Computed values

Calculations on KLiS [No. 129] with LDA yield an electron effective mass of 0.34 mₑ. With r2SCAN, we obtain for HfSn2GeO8 [Imm2] an electron effective mass of 0.28 mₑ.